Simulation summary

Task: estimate the DFT-PBE result for KCr3S5 (#12).
Answer: conventional cell volume 681.5 Å³ and number of formula units Z 4

Task: estimate the DFT-PBEsol result for CoPb (#12).
Answer: unit cell volume 279.8 Å³ and number of formula units Z 8